{"formula": "matsubaraite (Ti₅Sr₄Si₄O₂₂)", "sg": "C2/m", "case": "free carriers (electrons)", "xc": "HSE06+SOC", "absolute Seebeck coefficient S(T = 600 K) at doping level N = 1e+18 cm⁻³ [uV/K]": -581, "absolute Seebeck coefficient S(T = 600 K) at doping level N = 1e+19 cm⁻³ [uV/K]": -383, "absolute Seebeck coefficient S(T = 600 K) at doping level N = 1e+20 cm⁻³ [uV/K]": -186, "absolute Seebeck coefficient S(T = 600 K) at doping level N = 1e+21 cm⁻³ [uV/K]": -33}
{"formula": "ErB2C2", "sg": "P4/mbm", "case": "electrons", "xc": "r2SCAN+SOC", "remark": "The undoped crystal's own electrons and holes change the coefficient by 10 μV/K or more up to 10²⁰ per cm³ at 300 K, up to 10²¹ at 600 K and up to 10²¹ at 900 K, and the second set's often at heavier doping and lower temperature too. Those values hang on the overlap, and on giving electrons and holes the same relaxation time. r2SCAN can close a real gap. In the DFT code and without spin-orbit coupling, HSE06 gives these bands no gap", "absolute Seebeck coefficient S(T = 600 K) at doping level N = 1e+18 cm⁻³ [uV/K]": -10, "absolute Seebeck coefficient S(T = 600 K) at doping level N = 1e+19 cm⁻³ [uV/K]": -10, "absolute Seebeck coefficient S(T = 600 K) at doping level N = 1e+20 cm⁻³ [uV/K]": -10, "absolute Seebeck coefficient S(T = 600 K) at doping level N = 1e+21 cm⁻³ [uV/K]": -9}
{"formula": "BiHSe₂O₆", "sg": "Cmc2₁", "case": "free carriers (electrons)", "xc": "r2SCAN+SOC", "absolute Seebeck coefficient S(T = 600 K) at doping level N = 1e+18 cm⁻³ [uV/K]": -637, "absolute Seebeck coefficient S(T = 600 K) at doping level N = 1e+19 cm⁻³ [uV/K]": -439, "absolute Seebeck coefficient S(T = 600 K) at doping level N = 1e+20 cm⁻³ [uV/K]": -247, "absolute Seebeck coefficient S(T = 600 K) at doping level N = 1e+21 cm⁻³ [uV/K]": -87}
{"formula": "LaBS3", "sg": "Pna21", "case": "holes", "xc": "HSE06+SOC", "absolute Seebeck coefficient S(T = 600 K) at doping level N = 1e+18 cm⁻³ [uV/K]": 788, "absolute Seebeck coefficient S(T = 600 K) at doping level N = 1e+19 cm⁻³ [uV/K]": 590, "absolute Seebeck coefficient S(T = 600 K) at doping level N = 1e+20 cm⁻³ [uV/K]": 392, "absolute Seebeck coefficient S(T = 600 K) at doping level N = 1e+21 cm⁻³ [uV/K]": 195}
{"formula": "SnCdSbP", "sg": "I2₁2₁2₁", "case": "free carriers (electrons)", "xc": "r2SCAN+SOC", "remark": "The undoped crystal's own electrons and holes change the coefficient by 10 μV/K or more up to 10¹⁸ per cm³ at 600 K and up to 10¹⁹ at 900 K, and the second set's often at heavier doping and lower temperature too. Those values hang on the gap, and on giving electrons and holes the same relaxation time. r2SCAN usually makes a gap too narrow. HSE06 gives these bands a gap of 0.28 eV", "absolute Seebeck coefficient S(T = 600 K) at doping level N = 1e+18 cm⁻³ [uV/K]": -86, "absolute Seebeck coefficient S(T = 600 K) at doping level N = 1e+19 cm⁻³ [uV/K]": -108, "absolute Seebeck coefficient S(T = 600 K) at doping level N = 1e+20 cm⁻³ [uV/K]": -92}
{"formula": "Ti₂ZnCaO₆", "sg": "C2/c", "case": "free carriers (electrons)", "xc": "r2SCAN+SOC", "absolute Seebeck coefficient S(T = 600 K) at doping level N = 1e+18 cm⁻³ [uV/K]": -787, "absolute Seebeck coefficient S(T = 600 K) at doping level N = 1e+19 cm⁻³ [uV/K]": -589, "absolute Seebeck coefficient S(T = 600 K) at doping level N = 1e+20 cm⁻³ [uV/K]": -390, "absolute Seebeck coefficient S(T = 600 K) at doping level N = 1e+21 cm⁻³ [uV/K]": -188}
{"formula": "AgPS", "sg": "Pnma", "case": "valence-band holes", "xc": "HSE06+SOC", "absolute Seebeck coefficient S(T = 600 K) at doping level N = 1e+18 cm⁻³ [uV/K]": 518, "absolute Seebeck coefficient S(T = 600 K) at doping level N = 1e+19 cm⁻³ [uV/K]": 322, "absolute Seebeck coefficient S(T = 600 K) at doping level N = 1e+20 cm⁻³ [uV/K]": 147, "absolute Seebeck coefficient S(T = 600 K) at doping level N = 1e+21 cm⁻³ [uV/K]": 51}
{"formula": "Zn₂Ag₂Ba₃P₄", "sg": "P3̄m1", "case": "valence-band holes", "xc": "r2SCAN+SOC", "remark": "The undoped crystal's own electrons and holes change the coefficient by 10 μV/K or more up to 10²⁰ per cm³ at 300 K, up to 10²⁰ at 600 K and up to 10²⁰ at 900 K, and the second set's often at heavier doping and lower temperature too. Those values hang on the overlap, and on giving electrons and holes the same relaxation time. r2SCAN can close a real gap", "absolute Seebeck coefficient S(T = 600 K) at doping level N = 1e+20 cm⁻³ [uV/K]": 34, "absolute Seebeck coefficient S(T = 600 K) at doping level N = 1e+21 cm⁻³ [uV/K]": 42}
{"formula": "Ho₂O₂Se", "sg": "P3̄m1", "case": "free carriers (electrons)", "xc": "HSE06", "absolute Seebeck coefficient S(T = 600 K) at doping level N = 1e+18 cm⁻³ [uV/K]": -600, "absolute Seebeck coefficient S(T = 600 K) at doping level N = 1e+19 cm⁻³ [uV/K]": -402, "absolute Seebeck coefficient S(T = 600 K) at doping level N = 1e+20 cm⁻³ [uV/K]": -213, "absolute Seebeck coefficient S(T = 600 K) at doping level N = 1e+21 cm⁻³ [uV/K]": -70}
{"formula": "Bi₄Ni₄ZrHf₂", "sg": "I4̄2m", "case": "free carriers (electrons)", "xc": "r2SCAN+SOC", "remark": "The undoped crystal's own electrons and holes change the coefficient by 10 μV/K or more up to 10¹⁸ per cm³ at 600 K and up to 10¹⁹ at 900 K, and the second set's often at heavier doping and lower temperature too. Those values hang on the gap, and on giving electrons and holes the same relaxation time. HSE06 gives these bands a gap of 0.63 eV", "absolute Seebeck coefficient S(T = 600 K) at doping level N = 1e+18 cm⁻³ [uV/K]": -467, "absolute Seebeck coefficient S(T = 600 K) at doping level N = 1e+19 cm⁻³ [uV/K]": -455, "absolute Seebeck coefficient S(T = 600 K) at doping level N = 1e+20 cm⁻³ [uV/K]": -267, "absolute Seebeck coefficient S(T = 600 K) at doping level N = 1e+21 cm⁻³ [uV/K]": -112}
{"formula": "pyrite-type magnesium ditelluride", "case": "valence-band holes", "xc": "r2SCAN+SOC", "absolute Seebeck coefficient S(T = 600 K) at doping level N = 1e+18 cm⁻³ [uV/K]": 679, "absolute Seebeck coefficient S(T = 600 K) at doping level N = 1e+19 cm⁻³ [uV/K]": 480, "absolute Seebeck coefficient S(T = 600 K) at doping level N = 1e+20 cm⁻³ [uV/K]": 283, "absolute Seebeck coefficient S(T = 600 K) at doping level N = 1e+21 cm⁻³ [uV/K]": 98}
{"formula": "Sn₄SrTe₅", "sg": "Immm", "case": "free carriers (electrons)", "xc": "HSE06+SOC", "absolute Seebeck coefficient S(T = 600 K) at doping level N = 1e+18 cm⁻³ [uV/K]": -485, "absolute Seebeck coefficient S(T = 600 K) at doping level N = 1e+19 cm⁻³ [uV/K]": -314, "absolute Seebeck coefficient S(T = 600 K) at doping level N = 1e+20 cm⁻³ [uV/K]": -163, "absolute Seebeck coefficient S(T = 600 K) at doping level N = 1e+21 cm⁻³ [uV/K]": -80}
{"formula": "ZrTi2Ni4Sb4", "sg": "I-42m", "case": "electrons", "xc": "HSE06+SOC", "absolute Seebeck coefficient S(T = 600 K) at doping level N = 1e+18 cm⁻³ [uV/K]": -649, "absolute Seebeck coefficient S(T = 600 K) at doping level N = 1e+19 cm⁻³ [uV/K]": -454, "absolute Seebeck coefficient S(T = 600 K) at doping level N = 1e+20 cm⁻³ [uV/K]": -261, "absolute Seebeck coefficient S(T = 600 K) at doping level N = 1e+21 cm⁻³ [uV/K]": -101}
{"formula": "boron thiophosphate (BPS₄)", "sg": "I222", "case": "valence-band holes", "xc": "HSE06+SOC", "absolute Seebeck coefficient S(T = 600 K) at doping level N = 1e+18 cm⁻³ [uV/K]": 716, "absolute Seebeck coefficient S(T = 600 K) at doping level N = 1e+19 cm⁻³ [uV/K]": 518, "absolute Seebeck coefficient S(T = 600 K) at doping level N = 1e+20 cm⁻³ [uV/K]": 321, "absolute Seebeck coefficient S(T = 600 K) at doping level N = 1e+21 cm⁻³ [uV/K]": 133}
{"formula": "yttrium sesquicarbide (Y₂C₃)", "sg": "I4̄3d", "case": "free carriers (electrons)", "xc": "r2SCAN+SOC", "remark": "The undoped crystal's own electrons and holes change the coefficient by 10 μV/K or more up to 10²¹ per cm³ at 300 K, up to 10²¹ at 600 K and up to 10²¹ at 900 K, and the second set's often at heavier doping and lower temperature too. Those values hang on the overlap, and on giving electrons and holes the same relaxation time. r2SCAN can close a real gap. HSE06 gives these bands no gap", "absolute Seebeck coefficient S(T = 600 K) at doping level N = 1e+18 cm⁻³ [uV/K]": -15, "absolute Seebeck coefficient S(T = 600 K) at doping level N = 1e+19 cm⁻³ [uV/K]": -16, "absolute Seebeck coefficient S(T = 600 K) at doping level N = 1e+20 cm⁻³ [uV/K]": -19, "absolute Seebeck coefficient S(T = 600 K) at doping level N = 1e+21 cm⁻³ [uV/K]": -41}
{"formula": "Cd₄Te₃Se", "sg": "P4̄3m", "case": "free carriers (electrons)", "xc": "r2SCAN+SOC", "absolute Seebeck coefficient S(T = 600 K) at doping level N = 1e+18 cm⁻³ [uV/K]": -284, "absolute Seebeck coefficient S(T = 600 K) at doping level N = 1e+19 cm⁻³ [uV/K]": -120}